Task: estimate the SevenNet-0 (machine-learned potential) result for Si6CSn2Ge3 (C2, monoclinic).
Answer: lowest zone-center optical phonon frequency (negative if imaginary) 68.76 1/cm

Q: What does r2SCAN+U+rVV10 give for GaVI4 (P2/m, monoclinic)?
A: The formation energy is -0.57 eV/atom.

Q: What does PBEsol give for TlNaS (P4/nmm)?
A: The lowest zone-center optical phonon frequency (negative if imaginary) is 42.20 1/cm, the direction-averaged optical dielectric constant is 8.075 and the orientationally averaged refractive index in the long-wavelength limit is 2.842.

Task: estimate the r2SCAN+SOC result for electrons in rock salt RbCl.
Answer: Seebeck coefficient (1e+18 cm⁻³ doping, 600 K) -475 uV/K, Seebeck coefficient (1e+19 cm⁻³ doping, 600 K) -280 uV/K and Seebeck coefficient (1e+20 cm⁻³ doping, 600 K) -111 uV/K

Q: What does r²SCAN give for Nb6MoRu (I4/mmm, tetragonal)?
A: The bulk modulus B0 is 206 GPa.

Q: What does r2SCAN+SOC give for Fe4Rh5Au (P4/mmm, tetragonal)?
A: The net spin magnetization is 1.55 T.

Q: What does r²SCAN give for Ti2FeCo (Fm-3m, cubic)?
A: The L* (CIELAB colour) is 78, the a* value is 1, the yellowness (b*) is 2 and the metric chroma C*ab is 2.

Task: estimate the r²SCAN result for Sr2ZnSi2 (C2/m).
Answer: m(Zn) 0.03 Bohr magnetons

Q: What does r2SCAN+rVV10 give for Rb2ThCl4F2 (C2/m)?
A: The E_above_hull is 70 meV/atom, the cohesive energy is 4.62 eV/atom, the crystallographic density Dx is 3.97 g/cm3 and the formation energy with SOC is -2.953 eV/atom.

Q: What does r2SCAN+rVV10 give for Dy(IO3)3·2H2O (P-1, triclinic)?
A: The me* at 3° from [1−10] is 1.1 m_e, the me* at 16° from [111] is 2.0 m_e and the me* at 5° from [11−1] is 7.2 m_e.

Task: estimate the r2SCAN+rVV10 with HSE06 band edges result for a missing carbon atom in C12H10Cl2CsN2O4 (P-1, triclinic) (Wyckoff position 2i (0.27, 0.86, 0.2)).
Answer: no. of unpaired electrons for defect charge 0 2

Q: What does r²SCAN give for Cr3NiPt12 (P4/mmm)?
A: The calculated band gap with SOC is 0.00 eV.

Q: What does LAK give for Ag2CuAl4 (R3m, rhombohedral) (remark: doubtful)?
A: The D(E) averaged from about 0.2 eV below to about 0.2 eV above EF is 0.253 states/eV per atom.

Task: estimate the r²SCAN result for a neutral Se vacancy in monoclinic NiCo2Se4 (C2/m) (site 4i at 0.13 0 0.46, Se-rich).
Answer: formation energy without structural relaxation 1.99 eV and total magnetic moment change ΔM 0.7 Bohr magnetons

Task: estimate the r2SCAN+SOC result for manganite (MnO(OH)).
Answer: Mn orbital magnetic moment (spin quantization axis along b) -0.016 Bohr magnetons

Q: What does r²SCAN give for Li2TaNbO4 (P-6m2, hexagonal)?
A: The avg. Bader vol. (Li) is 2.9 Å³, the avg. Bader vol. (Ta) is 11.3 Å³, the avg. Bader vol. (Nb) is 11.2 Å³ and the avg. Bader vol. (O) is 11.9 Å³.

Task: estimate the r²SCAN result for LaIrO3 (Pnma) (at 300 K).
Answer: upper cut-off frequency enclosing 50% of the integrated spectral thermal conductivity κ(ω) for 100 nm grains 79 1/cm and upper cut-off frequency enclosing 90% of the integrated spectral thermal conductivity κ(ω) for 100 nm grains 186 1/cm

Task: estimate the r2SCAN with HSE06 band edges result for hydrogen at an interstitial site in wolframite-type GaTaO4 (growth conditions giving the lowest defect formation energy) (remark: further charges may be stable).
Answer: E_form (EF at midgap) 0.03 eV

Q: What does r2SCAN+U give for CaV3O7 (Pnma, orthorhombic)?
A: The shear modulus G is 39.0 GPa, the Young's modulus E is 95.7 GPa, the negative ratio of transverse to axial strain is 0.23, the crystallographic density Dx is 3.53 g/cm3, the bulk modulus is 41.7 GPa and the elastic anisotropy index Aᵁ is 2.7.

Q: What does r²SCAN give for perovskite LaLuO3?
A: The ε_elec from r2SCAN is 4.37.

Task: estimate the HSE06 result for Ca(BF4)2 (C2/c, monoclinic).
Answer: calculated Eg 10.65 eV

Task: estimate the r2SCAN+SOC result for RbNa3Li12Si4O16 (I4/m, tetragonal).
Answer: energy separation of the spin-split valence bands 0.00 meV, valence-band spin-splitting constant 0.00 eV Å, conduction-band spin splitting Δc 0.00 meV and k-linear conduction-band spin-splitting coefficient 0.00 eV Å

Q: What does r²SCAN give for CoGe4 (I4/mmm, tetragonal)?
A: The shear modulus G is 60.8 GPa, the Young's modulus E is 152 GPa, the negative ratio of transverse to axial strain is 0.25, the crystallographic density Dx is 7.02 g/cm3 and the bulk modulus is 99.3 GPa.

Q: What does r2SCAN+U give for Ca6MoO8 (I4/mmm, tetragonal)?
A: The r.m.s. amplitude of thermal vibration of Ca along the c-axis at T = 298 K is 0.075 Å, the rms displacement of Ca perpendicular to c at 298 K is 0.074 Å, the r.m.s. amplitude of thermal vibration of Mo along the c-axis at T = 298 K is 0.056 Å, the rms displacement of Mo perpendicular to c at 298 K is 0.057 Å, the r.m.s. amplitude of thermal vibration of O along the c-axis at T = 298 K is 0.076 Å and the rms displacement of O perpendicular to c at 298 K is 0.074 Å.